First-principles data

Cu2SrO3 (Pmmm) by r²SCAN → volume of the unit cell 157.3 Å³, number of formula units Z 2
zinc-blende SiGe (F-43m) by PW91 → volume of the unit cell 175.4 Å³, number of atoms in the cell 8, volume per atom 21.92 Å³
Mg4Pt7Ge6 (Im-3m) by r²SCAN → volume of the unit cell (34 atoms) 553.5 Å³, volume per atom 16.28 Å³
Ca6SrBa12 (R-3) by r²SCAN → volume of the unit cell (hexagonal axes, Z = 3) 3323 Å³
Ga3Y4Si (Cm) by HSE → volume of the unit cell (Z = 2) 375.0 Å³
Ba2STe (R-3m) by GGA-PBEsol → volume of the unit cell (hexagonal axes) 437.2 Å³, number of atoms in the cell 12
Co2Ti9Mg2I5 (P-4m2) by r²SCAN → volume of the unit cell 931.7 Å³, number of formula units Z 2, volume per atom 25.88 Å³
CTe2 (P42/mnm) by HSE06+D3 → volume of the unit cell 242.3 Å³, number of formula units Z 2
Sc6BiSe5 (C2/m) by r²SCAN → volume of the unit cell 514.8 Å³, number of atoms in the cell 24, volume per atom 21.45 Å³
2H β-CuCNS by GGA-PBEsol → volume of the unit cell (Z = 2) 132.8 Å³, volume per atom 16.60 Å³
Zn2SeS (P-4m2) by vdW-DF3-opt2 → volume of the unit cell (4 atoms) 84.53 Å³
Ac4AsS3 (Cmmm) by r²SCAN → volume of the unit cell 474.4 Å³, number of formula units Z 2
GaRuY3 (Fmmm) by r²SCAN → volume of the unit cell (Z = 8) 952.4 Å³, volume per atom 23.81 Å³
TaTiSi3C5 (P3m1) by SevenNet-0 (machine-learned potential) → volume of the unit cell (10 atoms) 116.3 Å³
VLiN2 (P4/nmm) by HSE → volume of the unit cell (8 atoms) 86.72 Å³, volume per atom 10.84 Å³
InCdTi10 (C2/m) by r²SCAN → volume of the unit cell 425.8 Å³, number of atoms in the cell 24
HgLi2SiTe4 (I-42m) by HSE06+D3 → volume of the unit cell 451.0 Å³, number of atoms in the cell 16
SnCoNi2 (F-43m) by SevenNet-0 (machine-learned potential) → volume of the unit cell 208.4 Å³, number of atoms in the cell 16, volume per atom 13.02 Å³
famatinite Cu3SbS4 by GGA-PBEsol → volume of the unit cell (16 atoms) 303.8 Å³
AcOH (R-3m) by GGA-PBEsol → volume of the unit cell (hexagonal axes) 309.5 Å³, number of formula units Z 6, volume per atom 17.19 Å³
cubic SnTe by optB88-vdW → volume of the unit cell (Z = 4) 274.6 Å³
Cd8S6SeTe (R3m) by Stillinger-Weber (force field) → volume of the unit cell (hexagonal axes) 1257 Å³, number of formula units Z 3
CuCaO2 (Cmmm) by r2SCAN+U → volume of the unit cell (Z = 4) 188.0 Å³, volume per atom 11.75 Å³
In2Au2Sb (P-3m1) by PET-OMAD-S (machine-learned potential) → volume of the unit cell (5 atoms) 117.0 Å³
Pb2HfBa3O9 (P4/mmm) by MACE-MPA-0 (machine-learned potential) → volume of the unit cell (Z = 1) 238.2 Å³, volume per atom 15.88 Å³
AuBi2GdO6 (P2/m) by r²SCAN → volume of the unit cell 150.6 Å³, number of formula units Z 1
C8H5BrN2S (P-1) by r2SCAN+rVV10 → volume of the unit cell 395.1 Å³, number of formula units Z 2
Cu2TiCo (Pmmm) by GGA-PBEsol → volume of the unit cell 47.66 Å³, number of formula units Z 1, volume per atom 11.91 Å³
Hg2PoTe (P4/mmm) by GGA-PBEsol → volume of the unit cell (4 atoms) 112.7 Å³
simple cubic Bi by SCAN → volume of the unit cell 33.62 Å³, number of atoms in the cell 1
TiZnF6 (R-3) by r2SCAN+rVV10 → volume of the unit cell (hexagonal axes, Z = 3) 291.6 Å³, volume per atom 12.15 Å³
FeTiO3 (Cc) by r2SCAN+U → volume of the unit cell (20 atoms) 210.8 Å³